Simulation summary

intermetallic PuNi<sub>5</sub> [No. 191] was studied in LDA, where its volume of the conventional unit cell (Z = 1) equals 75.13 Å³ and its volume per atom equals 12.52 Å³.